First-principles data

With hybrid DFT (HSE06), we obtain for a Hᵢ center in CdGa₄P₄S (space group R3m) a charge-state transition level (+/-) referenced to the VBM of 1.38 eV and a charge-state transition level (+/-) under the CBM of 0.98 eV.
With r2SCAN with spin–orbit coupling, we obtain for Cd(NO₃)(OH) (space group P2₁/c) a SOC-induced valence-band spin splitting of 0.00 meV, a coefficient α of the SOC-induced valence-band spin splitting of 0.00 eV Å, a conduction band spin-splitting energy of 0.00 meV and a linear spin-splitting coefficient of the conduction band of 0.00 eV Å.
With DFT (r2SCAN), we obtain for Ni₂ZnSb (space group Fm3̄m) a lowest optical phonon frequency at Γ (imaginary shown as negative) of 117.0 cm^-1.
Calculations on Hf₂VSe₃Te₃ (space group P3m1) with r2SCAN+rVV10 yield a magnetization M of 0.14 μ_B/atom.
Calculations on La2PbSb (space group Cmcm) with r2SCAN+rVV10 yield a Vzz(Pb) of -44.4 ×10²¹ V/m², an electric field gradient asymmetry η at the lead nucleus of 0.35, a Vzz(Sb) of -3.90 ×10²¹ V/m², an electric field gradient asymmetry η at the antimony nucleus of 0.04, a Sb quadrupolar coupling constant CQ (absolute value) of 51.3 MHz and a highest nuclear quadrupole resonance frequency of antimony of 15.4 MHz.
Calculations on Sb₆O₅F₈ (space group P1) with r2SCAN+rVV10 yield a C44 of 6.6 GPa, a C55 of 11.7 GPa, a C66 of 8.0 GPa, a C14 of -4.1 GPa, a C15 of -3.2 GPa and a C16 of 4.7 GPa.
With DFT (r2SCAN), we obtain for La4Zn3Cu (space group Pmm2) a density of states within about 0.2 eV of the Fermi energy of 1.046 states/eV per atom.
With PBE0, we obtain for BaTe₃ (barium tritelluride) (space group P4̄2₁m) an enthalpy of formation of -1.05 eV atom⁻¹.
Calculations on the (111̄) C₂₂H₂₄CuN₄O₄ surface (space group P1̄) (terminated by O (out of CONH) over half a plane of C₂O₂H₄, 2 C, CH₃, CNH (out of CONH) and CH, from the bulk band edges) with hybrid DFT (HSE06) yield a surface ionization potential of 7.45 eV.
Calculations on Sb migration by the interstitial mechanism in BN (zinc-blende, charge +3) with RPA+ on r2SCAN's orbitals (remark: r2SCAN's barrier changed by -0.38 eV from the smaller supercell to the larger, so it may not be converged in the cell's size; this method missed its lab check) yield an activation energy for 3D migration of 6.30 eV.
With DFT (r2SCAN), we obtain for a P_S center (site 2 of 2) in TiSn₄S₂Se₈ (space group P3m1) (1 of 6 replaced) (remark: doubtful: it includes the strain energy of another functional's geometry) a ΔE_sub of 2.09 eV.
With PBE0, we obtain for V_O-V_O in HfO₂ (hafnium dioxide) (space group Pca2₁) a charge-state transition level (4+/2+) referenced to the VBM of 4.05 eV, a charge-state transition level (2+/+) referenced to the VBM of 4.12 eV, a charge-state transition level (+/0) referenced to the VBM of 4.31 eV, a charge-state transition level (0/2-) referenced to the VBM of 5.58 eV and a charge-state transition level (2-/4-) referenced to the VBM of 5.81 eV.